Task: estimate the r2SCAN with HSE06 band edges result for Ni$_{Cu}$ in Cu$_3$In$_2$GaSe$_6$ in #5 (site 4c at 0.17 0.5 0.33, in the growth that favours it most).
Answer: defect formation energy at mid-gap 0.28 eV

Task: estimate the r2SCAN result for Cr$_5$Mn in #65.
Answer: elastic modulus c$_{44}$ 101 GPa, elastic modulus c$_{55}$ 101 GPa and elastic modulus c$_{66}$ 70.6 GPa

Q: What does PET-OMAD, harmonic, on a structure that the potential relaxed and DFT didn't give for KI in Fm-3m?
A: The zone-center transverse-optic mode frequency ω$_{TO}$ is 93.1 cm⁻¹.
In experiments on it, the zone-centre TO phonon is 98 cm⁻¹ (infrared absorption).

Task: estimate the r2SCAN with spin–orbit coupling result for ZrFe5B2 in Immm.
Answer: anisotropy constant K 0.27 MJ/m³, magnetic anisotropy ΔE 0.030 meV per magnetic atom, magnetocrystalline anisotropy field μ₀H_A 0.48 T, κ (magnetic hardness) 0.41, upper limit of the energy product 359 kJ/m³ and spin-only saturation magnetization μ₀M_s 1.42 T

Q: What does r2SCAN give for Ag4Au3Zn in P4/mmm?
A: The heat of formation is -0.08 eV atom⁻¹.

Q: What does LDA give for Cu$_3$SbS$_4$ in #215 (+2.4% uniaxial strain along [111], other dimensions held)?
A: The electronic DOS in a window of about ±0.2 eV centered on the Fermi energy is 0.308 states/eV per atom.

Q: What does r2SCAN give for CaPtIn$_3$ in #107?
A: The CIELAB lightness is 80, the colour parameter a* is -3, the yellowness (b*) is 2 and the colour coordinate C* (CIELAB) is 4.

Task: estimate the r2SCAN+rVV10 result for Im-3m Li(111) on Pm-3m ScPd3(111).
Answer: work of interfacial separation 2.26 J/m^2, shortest film–substrate distance 2.44 angstrom and contact potential -1.62 eV

Task: estimate the r2SCAN result for Ba$_2$EuPuO$_6$ in #14.
Answer: E$_{hull}$ 0.0 meV per atom, cohesive energy (E$_{coh}$) 5.83 eV atom⁻¹, density 7.65 g/cc and SOC-corrected formation energy -3.223 eV atom⁻¹

Task: estimate the r2SCAN result for YScMgCo in P4mm.
Answer: reflectance at 450 nm 54 %, reflectance at 550 nm 52 %, reflectance at 633 nm 49 % and reflectance at 650 nm 49 %

Q: What does r2SCAN+U give for CdMn3Ti2O8 in P2221?
A: The maximum local magnetic moment is 4.21 μB, the J$_s$ is 0.00 T and the energetic preference for ferromagnetism over the lowest-lying alternative ordering is -28 meV per magnetic atom.

Task: estimate the r2SCAN result for WIrZn in P4/nmm.
Answer: CIELAB lightness 80, colour parameter a* -3, yellowness (b*) 0.00 and colour coordinate C* (CIELAB) 3

Task: estimate the r2SCAN+rVV10 result for 1L MoSSe (S side down)/Cu(100).
Answer: unrelaxed interfacial cleavage energy 1.127 J/m^2, monolayer–substrate separation 2.232 angstrom, WF of the contact 4.677 eV and VL shift on addition of the two-dimensional layer -0.519 eV

Task: estimate the r2SCAN result for SrCaAu$_4$Sn$_2$ in #166.
Answer: electric field gradient (EFG) V$_{zz}$ at strontium nuclei -0.12 ×10²¹ V/m², EFG asymmetry (Sr) 0.00, magnitude of e²qQ/h at the Sr site 0.859 MHz, position of the highest-frequency peak in the strontium NQR spectrum 0.143 MHz, electric field gradient (EFG) V$_{zz}$ at calcium nuclei 0.16 ×10²¹ V/m² and EFG asymmetry (Ca) 0.00

Q: What does r2SCAN+rVV10 shifted to the HSE06 gap give for CsSm$_2$Ag$_3$Te$_5$ in #63?
A: The refractive index along the a axis at 589 nm is 3.68, the index of refraction along b at a wavelength of 589 nm is 3.56 and the c-axis refractive index at 589 nm is 3.76.

Task: estimate the r2SCAN result for La$_2$Ni$_2$ZnGa$_3$ in #65.
Answer: interband part of Im ε(ω) at a photon energy of 0.5 eV 46, interband part of Im ε(ω) at a photon energy of 0.75 eV 44, interband part of Im ε(ω) at a photon energy of 1 eV 28, interband part of Im ε(ω) at a photon energy of 1.25 eV 21, interband part of Im ε(ω) at a photon energy of 1.5 eV 21 and interband part of Im ε(ω) at a photon energy of 2 eV 15

Q: What does r2SCAN give for YCuS$_2$ in #14?
A: The density of states effective mass for electrons is 0.52 m_e, the CB effective density of states at 300 K is 9.5e+18 cm⁻³, the energy separation to the next conduction band is 0.85 eV, the hole effective mass m$_h$* is 0.85 m_e, the m$_{dh}$* is 1.1 m_e and the valence band effective density of states N$_v$ at 300 K is 2.9e+19 cm⁻³.

Q: What does r2SCAN+rVV10 give for Na2MnCrTe4 in P2/m?
A: The distance between the nearest chromium and tellurium atoms is 2.76 angstrom, the distance between the nearest manganese and tellurium atoms is 2.81 angstrom and the distance between the nearest sodium and tellurium atoms is 3.17 angstrom.

Q: What does r2SCAN give for the Sr$_2$ZnWO$_6$ (112) surface in #87 (outermost layer 2 O, subsurface O)?
A: The shift of the outer O atoms toward the vacuum, relative to the slab midplane is -0.09 angstrom.

Q: What does r2SCAN give for Sr$_3$Al$_2$Ge$_2$ in #71?
A: The CIELAB lightness is 72, the colour parameter a* is 0.00, the yellowness (b*) is -2 and the colour coordinate C* (CIELAB) is 2.

Q: What does r2SCAN+rVV10 give for amorphous tin aluminum indium gallium oxide (Sn$_{0.29}$Al$_{0.25}$In$_{0.24}$Ga$_{0.22}$O$_{1.645}$) (remark: a learned potential made the glass; this method failed its lab check; its conductivities tend to be low)?
A: The Allen–Feldman thermal conductivity κ$_{AF}$ at 300 K is 0.841 W/(m·K) and the thermal diffusivity D at T = 300 K is 0.333 mm²/s.

Q: What does BLYP give for Zn$_2$Te$_3$O$_8$ in #15 (remark: it relaxed far from the starting structure)?
A: The clamped-ion dielectric permittivity ε(∞) is 3.76.

Q: What does r2SCAN+rVV10 give for the cubic SnTe(100)/cubic MgO(100) interface?
A: The work of interfacial separation is 0.412 J/m^2, the shortest film–substrate distance is 3.10 angstrom and the interfacial dipole shift is 0.395 eV.

Q: What does r2SCAN+U give for LiUF$_5$ in #88?
A: The average QTAIM charge of Li is 0.92 e, the average QTAIM charge of U is 2.95 e and the average QTAIM charge of F is -0.77 e.